## In1 Ni2 Y2(110) slab (No. 127), a half-occupied layer of In termination above Y
DFT-r2SCAN results
In surface-atom displacement along the outward normal, referenced to the slab center: -0.13 angstrom

## Al1 F6 Ga1 V1 (No. 149), calculated at 300 K
r2SCAN+U results
median group velocity of heat-carrying phonons along the direction of lowest thermal conductivity: 1.2 km s⁻¹
median phonon scattering time for heat-carrying modes in the direction of poorest heat conduction: 3.0 ps

## ordered Hf<sub>0.875</sub>Zr<sub>0.125</sub>O<sub>2</sub> (No. 2), H<sub>i</sub>, at the chemical potential limit most favorable to the defect
r2SCAN with HSE06 band edges results
E<sub>form</sub> (E<sub>F</sub> at midgap): 1.07 eV

## Ca3 P4 Pt2 Zn2 (No. 164)
DFT-r2SCAN results
unscreened plasma energy of the conduction electrons: 3.98 eV
smallest eigenvalue of the unscreened plasma frequency tensor: 0.27 eV
energy of the lowest-lying plasmon: 2.22 eV
width of the transparent window on the high-energy side of the plasmon: 0.00 eV
solar absorptance α<sub>s</sub> (opaque): 58 %